First-principles data

YScSeS2 in Pnma | DFT (r2SCAN) | volume of the unit cell (Z = 4) 451.8 Å³ | volume per atom 22.59 Å³
hexagonal Lu3Mg3RhPd2 in P-62m, No. 189 | DFT (PBE) | volume of the unit cell (9 atoms) 186.7 Å³ | volume per atom 20.74 Å³
A15 V3Ga | PET-OMat-S (machine-learned potential) | cell volume (Z = 2) 109.7 Å³
CdSn3TeSSe2 in Amm2 | DFT (LDA) | volume of the unit cell 413.2 Å³ | number of atoms in the cell 16 | volume per atom 25.82 Å³
tetragonal BaRhGa in P4/nmm, No. 129 | DFT (r2SCAN) | cell volume V 164.3 Å³ | number of atoms in the cell 6
orthorhombic V5FeC2 in Pmn21, No. 31 | SevenNet-0 (machine-learned potential) | unit cell volume 170.7 Å³ | number of formula units Z 2
tetragonal Mg3Zn3Y4Mn2 in I4/mmm, No. 139 | HISS | volume of the unit cell (24 atoms) 546.3 Å³
tetragonal SnS2 in I-42d, No. 122 | PBEsol+D3 | cell volume 306.2 Å³ | number of atoms in the cell 12